{"compound": "Rb3CrF7", "space_group": "#127", "method": "r2SCAN+U", "valence-band separation Ev1 − Ev2 within the VBM spin channel [eV]": 0.00}
{"compound": "SmNiSb", "space_group": "F-43m", "method": "r2SCAN shifted to the HSE06 gap", "remark": "4f levels left out", "refractive index in the long-wavelength limit": 4.06, "high-frequency relative permittivity": 16.5, "refractive index n (λ = 589 nm)": 4.31, "photon energy hν at the 1 per micron onset of direct absorption [eV]": 1.53, "calculated offset of the absorption onset above the band gap [eV]": 1.02, "photon energy hν at the 10 per micron onset of direct absorption [eV]": 1.57}